First-principles data

1. SrGeP2 [P4_12_12]: r2SCANh volume of the conventional unit cell 1539 Å³, number of atoms in the cell 64
2. Li2VSe2 [P-4m2]: DFT (PBEsol) unit cell volume (Z = 1) 102.6 Å³
3. ZrSe2 [P42/nmc]: DFT (LDA) conventional cell volume 136.8 Å³, number of atoms in the cell 6
4. TaMoSi [P-62m]: PET-OMat-S (machine-learned potential) unit-cell volume 138.9 Å³, number of formula units Z 3, volume per atom 15.43 Å³
5. uranium nitride bromide (UNBr) [P4/nmm]: HSE06+D3 cell volume V (6 atoms) 112.3 Å³
6. Hf2Al2PbC3 [R-3m]: DFT (r2SCAN) cell volume (hexagonal axes) 715.7 Å³, number of formula units Z 6
7. Tl6CdF8 [R-3]: DFT (r2SCAN) cell volume (hexagonal axes) 956.7 Å³, number of atoms in the cell 45
8. Pd4Cu3Ga [Fmmm]: DFT (PBEsol) volume of the conventional unit cell 422.3 Å³, number of formula units Z 4, volume per atom 13.20 Å³
9. W4MoN5 [P-6m2]: WC unit cell volume (10 atoms) 100.9 Å³
10. LaY3B24 [Cmmm]: DFT (r2SCAN) unit cell volume 553.8 Å³, number of atoms in the cell 56
11. Sc3InGa2N6 [Cm]: DFT (PBEsol) volume of the unit cell 259.8 Å³, number of atoms in the cell 24
12. Pt7Ni2 [P-31m]: HSEsol unit cell volume (9 atoms) 128.0 Å³
13. Cd4S3Se [C2/m]: DFT (PBE) unit-cell volume 345.2 Å³, number of formula units Z 2
14. Pb3TiO5 [P21]: HSEsol cell volume V 316.1 Å³, number of formula units Z 2, volume per atom 17.56 Å³
15. Rb4NaNp3S8 [R-3m]: r2SCAN+rVV10 cell volume V (hexagonal axes, Z = 3) 1335 Å³, volume per atom 27.81 Å³
16. PrPt2 [Fd-3m]: DFT (r2SCAN) unit cell volume 471.8 Å³, number of formula units Z 8, volume per atom 19.66 Å³
17. CoMnO3(OH) [P21/m]: DFT (r2SCAN) unit cell volume 109.9 Å³, number of formula units Z 2, volume per atom 7.850 Å³
18. Cd3ZnTeS3 [R3m]: PET-MAD-S 1.6+D3(BJ) (machine-learned potential) cell volume V (hexagonal axes) 613.4 Å³, number of atoms in the cell 24
19. KPb2MnBr8 [P2/m]: r2SCAN+U+rVV10 unit cell volume 401.3 Å³, number of atoms in the cell 12, volume per atom 33.44 Å³
20. SrLaNi2S6 [Fm-3m]: DFT (PBEsol) unit cell volume 728.5 Å³, number of formula units Z 4, volume per atom 18.21 Å³
21. weberite-type La3TaO7 [Cmcm]: r2SCANh conventional cell volume 657.8 Å³, number of formula units Z 4
22. TlFeBr2F [I4/mmm]: DFT (r2SCAN) volume of the unit cell 1414 Å³, number of formula units Z 8, volume per atom 35.35 Å³
23. manganese gallate (MnGa2O4) [C2/m]: r2SCAN+U cell volume 151.1 Å³, number of atoms in the cell 14
24. Zr6CN3 [R3]: DFT (LDA) cell volume (hexagonal axes) 420.9 Å³, number of atoms in the cell 30
25. Ba2Fe3CuGa10 [Cm]: PET-OMat-S (machine-learned potential) volume of the unit cell (Z = 2) 618.8 Å³
26. TaAl2 [Fm-3m]: revTPSS conventional cell volume (Z = 4) 238.7 Å³, volume per atom 19.89 Å³
27. Cd4As2Br3 [Pa-3]: optB88-vdW volume of the conventional unit cell 2086 Å³, number of formula units Z 8, volume per atom 28.97 Å³
28. bismuth zinc titanate (Bi2ZnTiO6) [Pm]: HSE06+D3 cell volume (Z = 1) 133.3 Å³, volume per atom 13.33 Å³
29. Hf3Nb [Cmcm]: DFT (r2SCAN) volume of the unit cell 337.9 Å³, number of atoms in the cell 16
30. rubidium niobate (RbNbO3) [R3m]: DFT (r2SCAN) unit-cell volume (hexagonal axes) 205.8 Å³, number of formula units Z 3
31. selenium (Se) [C2/m]: DFT (r2SCAN) conventional cell volume (6 atoms) 137.5 Å³, volume per atom 22.92 Å³
32. strontium iodate (Sr(IO3)2) [P-3]: r2SCAN+rVV10 cell volume V (Z = 1) 143.2 Å³